Q: What does r²SCAN give for LaCu4Ga (Cmmm)?
A: The unit cell volume (Z = 2) is 193.3 Å³.

Task: estimate the PET-OMat-S (machine-learned potential) result for Sn4PbS2Se3 (Imm2).
Answer: unit cell volume 545.4 Å³ and number of atoms in the cell 20

Q: What does GGA-PBE give for VPtIn (Amm2)?
A: The unit cell volume is 308.7 Å³ and the number of formula units Z is 6.

Task: estimate the r²SCAN result for TlAlSe2 (I4/mcm).
Answer: unit cell volume (Z = 4) 425.7 Å³ and volume per atom 26.61 Å³

Task: estimate the GGA-PBE result for Er2Mn2Ge3 (Cmcm).
Answer: unit cell volume 510.4 Å³ and number of formula units Z 4

Task: estimate the r²SCAN result for AgCrS2 (R3m).
Answer: unit cell volume (hexagonal axes) 219.8 Å³ and number of atoms in the cell 12

Q: What does PET-OMAD-S+D3(BJ) (machine-learned potential) give for SnMgO2 (P4mm)?
A: The unit cell volume is 62.83 Å³ and the number of atoms in the cell is 4.

Task: estimate the GGA-PBEsol result for ScTaAlAs (Pmmn).
Answer: unit cell volume (8 atoms) 150.2 Å³

Task: estimate the HSEsol result for α-GaF3.
Answer: unit cell volume (hexagonal axes, 24 atoms) 280.1 Å³

Q: What does r²SCAN give for Ba2Cu2TeSe2 (P-1)?
A: The unit cell volume (7 atoms) is 201.0 Å³.

Q: What does r2SCAN+rVV10 give for NaIn5Te8 (P-42m)?
A: The unit cell volume is 516.2 Å³, the number of formula units Z is 1 and the volume per atom is 36.87 Å³.

Q: What does r2SCAN+rVV10 give for BiVC2 (P63mc)?
A: The unit cell volume is 137.8 Å³ and the number of formula units Z is 2.